Task: estimate the r²SCAN result for Zr3O [R-3c].
Answer: formation enthalpy -1.52 eV atom⁻¹

Q: What does LDA give for BP [P6₃/mmc]?
A: The formation enthalpy is 0.02 eV atom⁻¹.
Experiment gives BP (cubic, F-43m) a formation enthalpy of -27.6 kcal/mol, or -0.598 eV/atom (298 K).

Q: What does r²SCAN give for SrNiAl₄Si₂ [P4/mmm]?
A: The formation enthalpy is -0.42 eV atom⁻¹.

Q: What does LDA give for CaAuSb [F4̄3m]?
A: The formation enthalpy is -0.88 eV atom⁻¹.

Task: estimate the r²SCAN result for Ca₄IrO₆ [R3̄c].
Answer: formation enthalpy -2.60 eV atom⁻¹

Q: What does HSE give for YbHfO3 [Pnma]?
A: The formation enthalpy is -3.41 eV atom⁻¹.

Task: estimate the LDA result for Na₂AuSn [F4̄3m].
Answer: formation enthalpy -0.31 eV atom⁻¹

Task: estimate the r²SCAN result for LiTaIrGa [F4̄3m].
Answer: formation enthalpy -0.66 eV atom⁻¹

Task: estimate the r²SCAN result for HfSiO4 [I41/amd].
Answer: formation enthalpy -3.47 eV atom⁻¹
Experimentally, HfSiO4 (I41/amd) has a formation enthalpy of -2050.6 kJ/mol (hafnon (zircon structure), 298 K, drop solution calorimetry).

Task: estimate the optB86b-vdW result for In₄AlF₇ [I4̄].
Answer: formation enthalpy -2.33 eV atom⁻¹

Q: What does r²SCAN give for ThIrP [I4₁md]?
A: The formation enthalpy is -1.40 eV atom⁻¹.

Task: estimate the r²SCAN result for LaCrF6 [R-3].
Answer: formation enthalpy -3.76 eV atom⁻¹

Q: What does PW91 give for TiWC [I4̄m2]?
A: The formation enthalpy is -0.41 eV atom⁻¹.

Q: What does r²SCAN give for NaLaS₂ [P2₁/c]?
A: The formation enthalpy is -2.03 eV atom⁻¹.

Q: What does r²SCAN give for Ca2P2Se6 [R-3]?
A: The formation enthalpy is -1.02 eV atom⁻¹.

Task: estimate the r2SCAN+U+rVV10 result for MnWBr₅ [C222₁].
Answer: formation enthalpy -0.79 eV atom⁻¹

Q: What does r²SCAN give for Ni₈Pd₄Te₅ [I4/m]?
A: The formation enthalpy is -0.07 eV atom⁻¹.

Task: estimate the r2SCAN+rVV10 result for BaAg₂SnSe₄ [I222].
Answer: formation enthalpy -0.86 eV atom⁻¹

Task: estimate the GGA-PBE result for RhCuAl₂ [Fm3̄m].
Answer: formation enthalpy -0.61 eV atom⁻¹

Q: What does r²SCAN give for YP₂O₆F [I2₁2₁2₁]?
A: The formation enthalpy is -2.94 eV atom⁻¹.

Q: What does vdW-DF3-opt2 give for cubic KCdF₃ [Pm3̄m]?
A: The formation enthalpy is -2.53 eV atom⁻¹.

Q: What does r²SCAN give for NiRhZn2 [Fm-3m]?
A: The formation enthalpy is -0.37 eV atom⁻¹.

Q: What does r²SCAN give for Na₄TeO₅ [P1̄]?
A: The formation enthalpy is -1.70 eV atom⁻¹.

Q: What does LDA give for Rb2UZrO6 [Fm-3m]?
A: The formation enthalpy is -3.15 eV atom⁻¹.